formula & space group & functional & remark & magnetic moment per formula unit [μB] \\
\hline
FeCo2Pd & C2/m & WC & another spin order may be lower & 6.57 \\